Within DFT-PBE, TiTaSiGe (Pmmn, orthorhombic) is found to have a volume of the conventional unit cell (8 atoms) of 127.5 Å³.
Within DFT (r2SCAN), Mg₄SeO₃ (Pm3̄m, cubic) is found to have a volume of the conventional unit cell (Z = 1) of 99.81 Å³.